First-principles data

C49-titanium disilicide (TiSi2) by PBEsol+DMFT => electronic heat capacity coefficient γ 1.806 mJ/(mol K²) [measured: TiSi2 (face-centred orthorhombic, Fddd): Sommerfeld coefficient 3.36 mJ/(mol K²) (single crystal, low-temperature heat capacity)]
Sr3ErRhO6 (R-3c) by r2SCAN meta-GGA => isochoric heat capacity (50 K) 41 J/(mol K), isochoric heat capacity (100 K) 108 J/(mol K), isochoric heat capacity (200 K) 190 J/(mol K), isochoric heat capacity (298 K) 228 J/(mol K), isochoric heat capacity (600 K) 261 J/(mol K), isochoric heat capacity (1000 K) 270 J/(mol K)
C4H6CuO6 (P2_1/c) by r²SCAN+rVV10 => vibrational entropy (50 K) 19 J/(mol K), vibrational entropy (100 K) 61 J/(mol K), vibrational entropy (200 K) 138 J/(mol K), vibrational entropy (298 K) 202 J/(mol K), vibrational entropy (600 K) 364 J/(mol K), vibrational entropy (1000 K) 524 J/(mol K)
V7Cr6 (R-3m) by PBEsol+DMFT => electronic heat capacity coefficient γ 50.83 mJ/(mol K²)